1. Cu$_{2}$GeTe$_{3}$ in Imm2: r²SCAN + spin-orbit coupling (remark: The undoped crystal's own electrons and holes change the coefficient by 10 μV/K or more up to 10²¹ per cm³ at 300 K, up to 10²¹ at 600 K and up to 10²¹ at 900 K, and the second set's often at heavier doping and lower temperature too. Those values, of which some even have their sign reversed, hang on the overlap, and on giving electrons and holes the same relaxation time. r2SCAN can close a real gap) undoped Seebeck coefficient (c, 300 K) 18 μV/K, undoped Seebeck coefficient (c, 600 K) 36 μV/K, undoped Seebeck coefficient (c, 900 K) 51 μV/K
2. Y3CuO6 in P-1: r²SCAN + spin-orbit coupling (remark: The undoped crystal's own electrons and holes change the coefficient by 10 μV/K or more up to 10¹⁸ per cm³ at 900 K, and the second set's often at heavier doping and lower temperature too. Those values hang on the gap, and on giving electrons and holes the same relaxation time. r2SCAN usually makes a gap too narrow. HSE06 gives these bands a gap of 2.26 eV) undoped Seebeck coefficient (best conducting, 600 K) 292 μV/K, undoped Seebeck coefficient (best conducting, 900 K) 142 μV/K, undoped Seebeck coefficient (second, 600 K) -237 μV/K, undoped Seebeck coefficient (second, 900 K) -63 μV/K, undoped Seebeck coefficient (third, 600 K) -440 μV/K, undoped Seebeck coefficient (third, 900 K) 1 μV/K
3. TiLaAsO$_{2}$ in Cmcm: r²SCAN + spin-orbit coupling (remark: The undoped crystal's own electrons and holes change the coefficient by 10 μV/K or more up to 10¹⁹ per cm³ at 300 K, up to 10²⁰ at 600 K and up to 10²⁰ at 900 K, and the second set's often at heavier doping and lower temperature too. Those values, of which some even have their sign reversed, hang on the overlap, and on giving electrons and holes the same relaxation time. r2SCAN can close a real gap. HSE06 gives these bands a gap of 0.04 eV) undoped Seebeck coefficient (300 K) -31 μV/K, undoped Seebeck coefficient (600 K) -24 μV/K, undoped Seebeck coefficient (900 K) -17 μV/K
4. Ag2HgGeSe2S2 in Fmm2: r²SCAN + spin-orbit coupling (remark: The undoped crystal's own electrons and holes change the coefficient by 10 μV/K or more up to 10¹⁸ per cm³ at 300 K, up to 10¹⁹ at 600 K and up to 10²⁰ at 900 K, and the second set's often at heavier doping and lower temperature too. Those values, of which some even have their sign reversed, hang on the gap, and on giving electrons and holes the same relaxation time. r2SCAN usually makes a gap too narrow. HSE06 gives these bands a gap of 0.82 eV) undoped Seebeck coefficient (a, 300 K) -158 μV/K, undoped Seebeck coefficient (a, 600 K) -46 μV/K, undoped Seebeck coefficient (a, 900 K) -18 μV/K, undoped Seebeck coefficient (b, 300 K) -361 μV/K, undoped Seebeck coefficient (b, 600 K) -188 μV/K, undoped Seebeck coefficient (b, 900 K) -147 μV/K
5. RuBr3 in Pmmn: r²SCAN + spin-orbit coupling (remark: The undoped crystal's own electrons and holes change the coefficient by 10 μV/K or more up to 10²⁰ per cm³ at 300 K, up to 10²¹ at 600 K and up to 10²¹ at 900 K, and the second set's often at heavier doping and lower temperature too. Those values, of which some even have their sign reversed, hang on the gap, and on giving electrons and holes the same relaxation time. r2SCAN usually makes a gap too narrow. HSE06 gives these bands a gap of 1.11 eV; The holes are so heavy that they may hop rather than move in bands, which the calculation assumes) undoped Seebeck coefficient (c, 300 K) -132 μV/K
6. Ag2TeS in Cmc21: r²SCAN + spin-orbit coupling (remark: The undoped crystal's own electrons and holes change the coefficient by 10 μV/K or more up to 10²⁰ per cm³ at 300 K, up to 10²⁰ at 600 K and up to 10²¹ at 900 K, and the second set's often at heavier doping and lower temperature too. Those values, of which some even have their sign reversed, hang on the overlap, and on giving electrons and holes the same relaxation time. r2SCAN can close a real gap. HSE06 gives these bands no gap) undoped Seebeck coefficient (300 K) -17 μV/K, undoped Seebeck coefficient (600 K) -30 μV/K, undoped Seebeck coefficient (900 K) -37 μV/K
7. Bi$_{2}$Se$_{2}$S in R$\bar{3}$m: r²SCAN + spin-orbit coupling (remark: The undoped crystal's own electrons and holes change the coefficient by 10 μV/K or more up to 10¹⁸ per cm³ at 300 K, up to 10¹⁹ at 600 K and up to 10²⁰ at 900 K, and the second set's often at heavier doping and lower temperature too. Those values, of which some even have their sign reversed, hang on the gap, and on giving electrons and holes the same relaxation time. r2SCAN usually makes a gap too narrow. HSE06 gives these bands a gap of 0.13 eV) undoped Seebeck coefficient (a, 600 K) -67 μV/K, undoped Seebeck coefficient (c, 600 K) 73 μV/K, undoped Seebeck coefficient (c, 900 K) 165 μV/K
8. Ba2Cu3P4 in Ibam: r²SCAN + spin-orbit coupling (remark: The undoped crystal's own electrons and holes change the coefficient by 10 μV/K or more up to 10²¹ per cm³ at 300 K, up to 10²¹ at 600 K and up to 10²¹ at 900 K, and the second set's often at heavier doping and lower temperature too. Those values, of which some even have their sign reversed, hang on the overlap, and on giving electrons and holes the same relaxation time. r2SCAN can close a real gap. HSE06 gives these bands no gap) undoped Seebeck coefficient (a, 300 K) 1 μV/K, undoped Seebeck coefficient (a, 600 K) -3 μV/K, undoped Seebeck coefficient (a, 900 K) -3 μV/K, undoped Seebeck coefficient (b, 300 K) 4 μV/K, undoped Seebeck coefficient (b, 600 K) 6 μV/K, undoped Seebeck coefficient (b, 900 K) 6 μV/K
9. Sr$_{2}$LiSi$_{3}$ in Fddd: r²SCAN + spin-orbit coupling (remark: The undoped crystal's own electrons and holes change the coefficient by 10 μV/K or more up to 10²⁰ per cm³ at 300 K, up to 10²⁰ at 600 K and up to 10²¹ at 900 K, and the second set's often at heavier doping and lower temperature too. Those values, of which some even have their sign reversed, hang on the gap, and on giving electrons and holes the same relaxation time. r2SCAN usually makes a gap too narrow. HSE06 gives these bands no gap) undoped Seebeck coefficient (c, 300 K) 142 μV/K, undoped Seebeck coefficient (c, 600 K) 148 μV/K, undoped Seebeck coefficient (c, 900 K) 127 μV/K
10. Bi2SnSe4 in R-3m: r²SCAN + spin-orbit coupling (remark: The undoped crystal's own electrons and holes change the coefficient by 10 μV/K or more up to 10¹⁹ per cm³ at 300 K, up to 10²⁰ at 600 K and up to 10²⁰ at 900 K, and the second set's often at heavier doping and lower temperature too. Those values hang on the gap, and on giving electrons and holes the same relaxation time. r2SCAN usually makes a gap too narrow. HSE06 gives these bands a gap of 0.20 eV) undoped Seebeck coefficient (a, 300 K) -58 μV/K, undoped Seebeck coefficient (c, 300 K) 251 μV/K, undoped Seebeck coefficient (c, 600 K) 304 μV/K, undoped Seebeck coefficient (c, 900 K) 309 μV/K
11. HgAs$_{2}$ in P$\bar{3}$m1: HSE06 + spin-orbit coupling undoped Seebeck coefficient (a, 300 K) -557 μV/K, undoped Seebeck coefficient (a, 600 K) -362 μV/K, undoped Seebeck coefficient (a, 900 K) -302 μV/K, undoped Seebeck coefficient (c, 300 K) 382 μV/K, undoped Seebeck coefficient (c, 600 K) 227 μV/K, undoped Seebeck coefficient (c, 900 K) 162 μV/K
12. YSe$_{2}$ in P2$_{1}$/c: r²SCAN + spin-orbit coupling (remark: The undoped crystal's own electrons and holes change the coefficient by 10 μV/K or more up to 10¹⁹ per cm³ at 600 K and up to 10¹⁹ at 900 K, and the second set's often at heavier doping and lower temperature too. Those values hang on the gap, and on giving electrons and holes the same relaxation time. r2SCAN usually makes a gap too narrow. HSE06 gives these bands a gap of 0.54 eV) undoped Seebeck coefficient (third, 300 K) -450 μV/K, undoped Seebeck coefficient (third, 600 K) -307 μV/K, undoped Seebeck coefficient (third, 900 K) -260 μV/K